First-principles data

According to rVV10, a sheet of WMoSe2Te2 (Cm) (2 layers) has a cleavage energy of 0.5 J/m².
According to vdW-DF-cx, a 2D sheet of InGaSe2 (P3m1) (thickness of 3 layers) has a cleavage energy of 0.3 J/m².